* chalcopyrite GaAlP2: GFN1-xTB (tight binding) conventional cell volume 350.6 Å³, number of atoms in the cell 16
* Ni2CuAl5 [Imm2, orthorhombic]: PBEsol conventional cell volume 209.9 Å³, number of atoms in the cell 16
* TaRh2Al5 [Cm]: r²SCAN conventional cell volume (Z = 2) 238.9 Å³
* AgBF4 [Cmcm, orthorhombic]: PET-MAD-S 1.6+D3(BJ) (machine-learned potential) conventional cell volume 313.8 Å³, number of atoms in the cell 24
* BaSrICl3 [R3m, rhombohedral]: SevenNet-l3i5 (machine-learned potential) conventional cell volume (hexagonal axes) 657.8 Å³, number of atoms in the cell 18
* Cs4LiNp3O12 [Immm, orthorhombic]: r²SCAN conventional cell volume (40 atoms) 691.2 Å³, volume per atom 17.28 Å³
* Ca8PtZn2 [Cm, monoclinic]: r²SCAN conventional cell volume 723.4 Å³, number of formula units Z 2
* Zr2Ni [I4/mcm, tetragonal]: PBEsol conventional cell volume (12 atoms) 212.3 Å³
* FrReCl6 [C2/c]: r2SCAN+rVV10 conventional cell volume (Z = 4) 894.1 Å³, volume per atom 27.94 Å³
* Na2SnGeCl6 [R3, rhombohedral]: PET-MAD-S 1.6 (machine-learned potential) conventional cell volume (hexagonal axes) 915.7 Å³, number of atoms in the cell 30, volume per atom 30.52 Å³
* MgMnZn8O10 [P3m1, trigonal]: PBE+U conventional cell volume (20 atoms) 251.4 Å³, volume per atom 12.57 Å³
* Ca2Mg3Si4 [C2/m, monoclinic]: r²SCAN conventional cell volume 770.4 Å³, number of atoms in the cell 36